Simulation summary

[r2SCAN] CuSn3Y3 (C2/m): intraband plasma frequency = 1.99 eV, root-mean-square Fermi velocity = 2.95 ×10⁵ m/s, bulk resistivity × electron mean free path = 40.3 ×10⁻¹⁶ Ω m², min. plasma freq. = 1.64 eV, Drude plasma energy (maximum over directions) = 2.41 eV, ρλ product along the best axis = 26.3 ×10⁻¹⁶ Ω m²
[r2SCAN] AsBiTi2Zr2 (I4mm): intraband plasma frequency = 2.05 eV, root-mean-square Fermi velocity = 2.31 ×10⁵ m/s, bulk resistivity × electron mean free path = 31.0 ×10⁻¹⁶ Ω m², min. plasma freq. = 1.40 eV, Drude plasma energy (maximum over directions) = 2.30 eV, ρλ product along the best axis = 24.7 ×10⁻¹⁶ Ω m²
[r2SCAN] Ge2Mn5 (Ibam): intraband plasma frequency = 2.63 eV, root-mean-square Fermi velocity = 2.46 ×10⁵ m/s, bulk resistivity × electron mean free path = 19.5 ×10⁻¹⁶ Ω m², min. plasma freq. = 1.96 eV, Drude plasma energy (maximum over directions) = 3.52 eV, ρλ product along the best axis = 12.2 ×10⁻¹⁶ Ω m²
[r2SCAN+rVV10] NbNi2Te3 (P21/m): intraband plasma frequency = 1.86 eV, root-mean-square Fermi velocity = 2.78 ×10⁵ m/s, bulk resistivity × electron mean free path = 43.0 ×10⁻¹⁶ Ω m², min. plasma freq. = 0.88 eV, Drude plasma energy (maximum over directions) = 2.78 eV, ρλ product along the best axis = 20.4 ×10⁻¹⁶ Ω m²
[r2SCAN] Au2La3N (Cmcm): intraband plasma frequency = 2.56 eV, root-mean-square Fermi velocity = 3.30 ×10⁵ m/s, bulk resistivity × electron mean free path = 26.3 ×10⁻¹⁶ Ω m², min. plasma freq. = 1.48 eV, Drude plasma energy (maximum over directions) = 3.00 eV, ρλ product along the best axis = 20.0 ×10⁻¹⁶ Ω m²
[r2SCAN] Ba2Ca3Rh2 (C2/m): intraband plasma frequency = 2.47 eV, root-mean-square Fermi velocity = 3.65 ×10⁵ m/s, bulk resistivity × electron mean free path = 31.9 ×10⁻¹⁶ Ω m², min. plasma freq. = 1.94 eV, Drude plasma energy (maximum over directions) = 2.73 eV, ρλ product along the best axis = 26.8 ×10⁻¹⁶ Ω m²
[r2SCAN] Mg2SnZn3 (P63/mmc): intraband plasma frequency = 5.99 eV, root-mean-square Fermi velocity = 9.55 ×10⁵ m/s, bulk resistivity × electron mean free path = 14.2 ×10⁻¹⁶ Ω m², min. plasma freq. = 4.73 eV, Drude plasma energy (maximum over directions) = 7.94 eV, ρλ product along the best axis = 8.60 ×10⁻¹⁶ Ω m²
[r2SCAN] Y2Ga (I4/mcm): intraband plasma frequency = 3.25 eV, root-mean-square Fermi velocity = 4.07 ×10⁵ m/s, bulk resistivity × electron mean free path = 20.2 ×10⁻¹⁶ Ω m², min. plasma freq. = 2.66 eV, Drude plasma energy (maximum over directions) = 4.18 eV, ρλ product along the best axis = 13.7 ×10⁻¹⁶ Ω m²